Calculated properties

With r2SCAN, we obtain for ZrCu2Sr2Se5 (space group C2/m, No. 12) an isochoric heat capacity (50 K) of 105 J/(mol K), an isochoric heat capacity (100 K) of 187 J/(mol K), an isochoric heat capacity (200 K) of 231 J/(mol K), an isochoric heat capacity (298 K) of 241 J/(mol K), an isochoric heat capacity (600 K) of 247 J/(mol K) and an isochoric heat capacity (1000 K) of 249 J/(mol K). With PBEsol+DMFT, we obtain for HfZrTi2Fe2Ru2 (space group P-4m2) an electronic heat capacity coefficient γ of 4.408 mJ/(mol K²). With r2SCAN+rVV10, we obtain for melt-quenched amorphous 52.8SnO2–22.8ZnO–20.7WO3–3.6Ga2O3 (mol%) (remark: a learned potential made the glass) a vibrational entropy at 300 K of 2.48 k_B per atom and a zero-point energy of 69.2 meV/atom. With PBEsol+DMFT, we obtain for ZnRuCa (space group Imma, No. 74) an electronic heat capacity coefficient γ of 4.470 mJ/(mol K²). With r2SCAN, we obtain for PtIrCoTi (space group Pmmm, No. 47) an energy above hull of 0.0 meV/atom, a cohesive energy of 6.25 eV/atom, a states at Fermi level of 0.40 per eV per atom, an unenhanced Sommerfeld coefficient of 3.80 mJ/(mol K²), a density of 14.85 g/cm³ and a formation energy with spin-orbit coupling of -0.695 eV/atom. Calculations on Pd2Sr2Sb (space group C2/c, No. 15) with r2SCAN+rVV10 yield an energy above hull of 57 meV/atom, a cohesive energy of 3.98 eV/atom, a states at Fermi level of 0.40 per eV per atom, an unenhanced Sommerfeld coefficient of 4.75 mJ/(mol K²), a density of 6.86 g/cm³ and a formation energy with spin-orbit coupling of -0.860 eV/atom. Calculations on K3Cd2PtO6 (space group C2/m) with r2SCAN yield an energy above hull of 0.0 meV/atom, a cohesive energy of 3.53 eV/atom, a states at Fermi level of 0.39 per eV per atom, an unenhanced Sommerfeld coefficient of 11.2 mJ/(mol K²), a density of 6.08 g/cm³ and a formation energy with spin-orbit coupling of -1.260 eV/atom. Calculations on MgBi2S4 (space group C2/m, No. 12) with r2SCAN yield an isochoric heat capacity (50 K) of 52.5 J/(mol K), an isochoric heat capacity (100 K) of 105.7 J/(mol K), an isochoric heat capacity (200 K) of 150.5 J/(mol K), an isochoric heat capacity (298 K) of 162.4 J/(mol K), an isochoric heat capacity (600 K) of 171.5 J/(mol K) and an isochoric heat capacity (1000 K) of 173.6 J/(mol K).